DFT results

r2SCAN with spin–orbit coupling gives rhombohedral NiCo3As3S5 (R3) a spin magnetisation of 0.13 T.
DFT-r2SCAN gives Y2Rh2Ag (P4/mbm) an interband ε2 (3 eV) of 12 and an interband ε2 (5 eV) of 6.2.
r2SCAN+rVV10 predicts that CaMg3Te4 (R-3m) has a mass that the first step gives off as Te of 61.4 %.
DFT-r2SCAN predicts that trigonal BaSr2O3 (P-3m1) has an electronic permittivity of 3.68, an ionic permittivity of 20.7, a refractive index of 1.92, a birefringence of 0.002, a reflectance below the gap of 0.099 and an electronic polarisability of 12.5 Å³ per formula unit.
r2SCAN-L gives tetragonal Rb2CsTcO4 (I-4) a formation energy of -1.69 eV/atom.
DFT-HSE06 predicts that tetragonal CaB2C2 (I4/mcm) has a calculated least direct gap of 1.69 eV.
DFT-PBEsol predicts that cubic Cu2MnGa (Fm-3m) (spin arrangement: tetrahedral) has a largest spin moment on one atom of 3.398 μB and an energy relative to the parallel start of 90.42 meV per Mn atom.
DFT-r2SCAN predicts that Mg4B6O13 (I-43m) (temperature: 300) has a share of the heat-carrying phonons' scattering that is by four-phonon collisions at 300 K by the Boltzmann equation in r2SCAN of 3.4 % and a free path beyond which half of the heat is carried at 300 K by the Boltzmann equation in r2SCAN of 92.6 nm.
r2SCAN+rVV10 gives monoclinic Pb2AuBr6 (P2_1/c) a band centre from the valence band top (filled shells, Br 4p) of -2.57 eV.
DFT-r2SCAN gives Y2RhSbO7 (Imma) a mean on site force constant (Y) of 199 N/m, a mean on site force constant (Rh) of 473 N/m, a mean on site force constant (Sb) of 592 N/m and a mean on site force constant (O) of 223 N/m.
DFT-r2SCAN gives monoclinic Zn5Al3CrTa3N12 (Pc) (remark: the magnetic order is undecided) a net magnetic moment of 0.17 μB/atom.
HSE06 with spin–orbit coupling gives orthorhombic CuInTeS (I2_12_12_1) a undoped carriers of each sign (600 K) of 9.5e+15 per cm³ and a undoped carriers of each sign (900 K) of 2.3e+17 per cm³.